When CdMgO3Zn [No. 156] is calculated with PET-MAD-S 1.6 (machine-learned potential), the lowest ω_opt(Γ) (< 0 if imaginary) is 52.44 cm-1, the isotropic average of the lattice thermal conductivity tensor at 300 K is 18.05 W m⁻¹ K⁻¹, the basal-plane (⊥ c) lattice thermal conductivity at T = 300 K is 22.39 W m⁻¹ K⁻¹, the c-axis phonon thermal conductivity κph at T = 300 K is 9.394 W m⁻¹ K⁻¹ and the isotropic average of the lattice thermal conductivity tensor at 300 K in the absence of isotopic disorder is 19.33 W m⁻¹ K⁻¹.

When Ce8MnS17 [C2/m] is calculated with r²SCAN, the (ρλ)_max (worst transport axis) is 853 ×10⁻¹⁶ Ω m² and the transport spin polarization is 100 %.

We ran GGA-PBEsol on the (0 1 0) facet of MgTe2 [No. 58] (10.6 Å film) and found that its VBM depth below vacuum is 4.7 eV.

When the (0 0 1) facet of C3MnSc3 [No. 63] (4.7 Å film) is calculated with HSE (remark: doubtful: it includes the strain energy of another functional's geometry), the surface formation energy is 1.5 J/m2.

When BaI2O6 [No. 205] is calculated with r²SCAN, the pressure dependence of the mean index of refraction d⟨n⟩/dP is 112.55 10⁻³ per GPa, the stress-optical constant C_max is 80.53 per TPa, the largest longitudinal-mode acousto-optic figure of merit is 267.41 10⁻¹⁵ s³/kg and the max. Brillouin FOM (n⁷p²/ρv) is 918.8 10⁻⁹ m² s/kg.

We ran r2SCAN+SOC on ordered Cd0.5Zn0.5GeAs2 [No. 82] (remark: The undoped crystal's own electrons and holes change the coefficient by 10 μV/K or more up to 10¹⁹ per cm³ at 600 K and up to 10¹⁹ at 900 K, and the second set's often at heavier doping and lower temperature too. Those values, of which some even have their sign reversed, hang on the gap, and on giving electrons and holes the same relaxation time. r2SCAN usually makes a gap too narrow. HSE06 gives these bands a gap of 0.69 eV) and found that its σ/τ (undoped, 300 K) is 0.0068 ×10¹⁸ per Ω m s, its σ/τ (undoped, 600 K) is 0.20 ×10¹⁸ per Ω m s and its σ/τ (undoped, 900 K) is 0.75 ×10¹⁸ per Ω m s.

We ran r²SCAN on CGe2PbSi2 [No. 156] (+2% biaxial strain in the (11-20) plane) and found that its DOS within ~0.2 eV of EF is 0.052 states/eV per atom, its elastic strain energy is 9.248 meV atom⁻¹ and its avg. in-plane stress (+ = tension) is 3.529 GPa.

When O6TeZn3 [No. 15] is calculated with r2SCAN shifted to the HSE06 gap, the RI (589 nm, ⊥ bc plane) is 1.93, the refractive index nb at 589 nm is 1.95 and the refractive index at 589 nm for light polarized along c is 1.96.

When ScSiTe3 [P-31m] is calculated with r2SCAN+rVV10, the distance to the convex hull is 0.0 meV atom⁻¹, the cohesive energy Ec is 4.11 eV/atom, the density is 4.95 g/cm3 and the E_form (SOC) is -0.795 eV/atom.

We ran r²SCAN on the Ir 4f core level of Ir2S3 [No. 60] (reference: iridium, in space group 225) and found that its binding energy below the valence band edge is 60.85 eV, its core-electron binding energy shift (ΔCEBE) is 0.05 eV, its initial-state shift is -0.65 eV and its final-state relaxation component of ΔBE is 0.71 eV.

When C12H26Br2CaN6O8 [No. 2] is calculated with r2SCAN+rVV10, the magnitude of the Br quadrupole coupling constant is 37.4 MHz and the highest Br NQR frequency is 19.7 MHz.

When the (1 1 0) facet of ordered InTe0.5S0.5 [No. 31] (9.4 Å film) is calculated with GGA-PBEsol, the conduction band minimum below the vacuum level is 4.2 eV.

We ran r²SCAN on As2Ba2Mg [No. 36] (remark: signs depend on the cell's orientation) and found that its second harmonic generation (SHG) coefficient d33 is 19.3 pm/V, its second harmonic generation (SHG) coefficient d31 is -11.8 pm/V and its second harmonic generation (SHG) coefficient d32 is -7.43 pm/V.

We ran r²SCAN on Pd5SeTl [No. 123] and found that its formation energy is -0.3 eV/atom.

When I4Li2Sr [No. 12] is calculated with HSE06+BSE, the electron–hole binding energy of the lowest direct excitonic state is 1.015 eV, the photon energy of the first optically allowed exciton resonance is 4.176 eV and the n_BSE(589 nm) is 2.039.

We ran r²SCAN on RhIn5 [Pmma] and found that its lightness in the CIE L*a*b* color space is 87, its CIE 1976 a* coordinate is 1, its CIELAB b* is 2 and its colour coordinate C* (CIELAB) is 2.

We ran HISS on the (0 1 0) facet of CoNiSi2Ti2 [No. 26] (13.8 Å film) and found that its DOS within ~0.2 eV of EF is 0.366 states/eV per atom.

When triclinic Ag2Mo2O7 (-1% biaxial strain in the (100) plane) is calculated with GGA-PBEsol (remark: doubtful), the electron band mass is 2.21 m₀.

When hole transport in Hg2O4S [No. 13] is calculated with HSE06+SOC, the Seebeck coefficient S at T = 300 K and doping concentration 1e+18 cm⁻³ is 423 μV/K, the Seebeck coefficient S at T = 300 K and doping concentration 1e+19 cm⁻³ is 231 μV/K, the Seebeck coefficient S at T = 300 K and doping concentration 1e+20 cm⁻³ is 81 μV/K and the Seebeck coefficient S at T = 300 K and doping concentration 1e+21 cm⁻³ is 25 μV/K.

We ran HSE on a pair made of a Sn substitutional on Ga and a Sn substitutional on In (Sn_Ga–Sn_In) in GaInO4Zn [No. 10] (an ordered alloy) and found that its binding energy (p-type limit, EF = Ev, > 0 is attractive) is -0.34 eV, its binding energy (EF = Ev + Eg/2, > 0 is attractive) is -0.34 eV, its binding energy (n-type limit, EF = Ec, > 0 is attractive) is -0.34 eV and its binding energy (neutral pair from neutral constituents, > 0 is attractive) is -0.34 eV.

When Mg2Rh2Si [No. 127] is calculated with r2SCAN+SOC (remark: doubtful: it includes the strain energy of another functional's geometry), the formation energy is -0.7 eV/atom.

When the (3 2 1) facet of Li3O4P [No. 218] is calculated with r²SCAN (remark: perhaps lowered by a distortion), the surface formation energy is 0.6 J/m2.

When Ag3HfS8Sc3 [No. 12] is calculated with r²SCAN, the modulus of rigidity (G) is 15.5 GPa, the elastic modulus is 40.7 GPa, the Poisson coefficient is 0.31, the density is 4.67 g/cm3, the B is 9.8 GPa and the A^U is 30.

When C2GaKO6 [No. 148] is calculated with WC, the electron band mass is 1.04 m₀.

We ran r²SCAN on EuAg2Si2 [I4/mmm] (remark: metallic, and in good metals electrons carry most of the heat) and found that its electronic thermal conductivity at 300 K from the Wiedemann–Franz law (PBEsol) is 61 W m⁻¹ K⁻¹, its Pugh's ratio B/G is 1.67, its longitudinal sound velocity is 4.59 km s⁻¹, its shear wave velocity is 2.65 km s⁻¹, its Debye velocity is 2.94 km s⁻¹, its Debye temp. is 326 K and its minimum lattice thermal conductivity is 0.76 W m⁻¹ K⁻¹.

We ran SevenNet-0 (machine-learned potential) on the (1 1 0) facet of Fe3Ni5Pt2 [No. 123] (5.5 Å film) and found that its surface formation energy is 1.9 J/m2.

We ran r2SCAN+rVV10 on amorphous Ge17Se68Te15 (remark: a learned potential made the glass) and found that its Born effective charge averaged over Ge atoms is 2.46 e, its Born effective charge averaged over Se atoms is -0.77 e and its Born effective charge averaged over Te atoms is 0.72 e.

When Sr2CaMgCd2Sb2As2 [Cm] is calculated with MACE-MPA-0 (machine-learned potential), the formation energy is -0.8 eV/atom.

When BaS6Y4 [No. 63] is calculated with r²SCAN, the imaginary part of the dielectric constant due to interband transitions at 0.5 eV is 5.9, the imaginary part of the dielectric constant due to interband transitions at 0.75 eV is 3.9, the imaginary part of the dielectric constant due to interband transitions at 1 eV is 6.7, the imaginary part of the dielectric constant due to interband transitions at 1.25 eV is 4.8, the imaginary part of the dielectric constant due to interband transitions at 1.5 eV is 4.3 and the imaginary part of the dielectric constant due to interband transitions at 2 eV is 2.2.

When Hf2Cu2Ga3 [C2/m] is calculated with r²SCAN, the magnitude of the Cu quadrupole coupling constant is 11.3 MHz and the highest Cu NQR frequency is 5.65 MHz.

We ran r2SCAN+rVV10 shifted to the HSE06 gap on C10H10FeN12O2 [No. 14] and found that its long-wavelength index of refraction is 1.92, its ion-clamped dielectric constant is 3.67, its real part of the complex refractive index at 589 nm is 2.02, its birefringence Δn at long wavelengths is 0.521, its double refraction for 589 nm light is 0.683 and its energy at which direct absorption first reaches 1 per micrometre is 2.78 eV.

We ran r²SCAN on the random-alloy phase of Ba2Mg0.5Zn0.5TeO6 [No. 225] and found that its formation energy is -2.4 eV/atom.